Crystal & Space group & System & Functional & Remark & Surface ionization potential [eV] \\
\hline
ZrSeS(0001) slab & P-31m & - & r2SCAN+rVV10 & - & 6.29 \\
C$_{7}$H$_{9}$BrCuN(110) slab & C2/c & half a plane of H termination above H (out of CH), CH (out of C$_{2}$H), H, H, half a plane of C, C, C (out of C$_{2}$H), C (out of CH), 3 H, C, half a plane of H and C, from the bulk band edges & r2SCAN+rVV10 & - & 3.34 \\
MoN2 & P-6m2 & (10-10) surface, ending in 2 N over Mo, from the bulk band edges & hybrid DFT (HSE06) & - & 5.25 \\
MgHgZn2S4 & R3m & (11-20) surface, 5.9 Å film & HSEsol & - & 6.61 \\
HgCd$_{2}$Se$_{2}$Te(010) slab & Cm & 11.0 Å thick film & r2SCAN+D3(BJ)-ATM & - & 5.62 \\
BaMg$_{2}$B$_{2}$O$_{6}$(001) slab & P-1 & MgO termination above B, from the bulk band edges & hybrid DFT (HSE06) & - & 6.40 \\
OsPr$_{3}$O$_{7}$(101) slab & Cmcm & O termination above O and O, from the bulk band edges & DFT (r2SCAN) & 4f levels left out & 5.16 \\
GeAs4S8 & F-43m & (210) surface & r2SCAN+rVV10 & - & 5.51 \\